| compound | symmetry | theory | RPBE-calculated carbon adsorption energy ΔE_C* [eV] |
|---|---|---|---|
| Gd5Ge3C (0001) | P6_3/mcm | RPBE | 2.03 |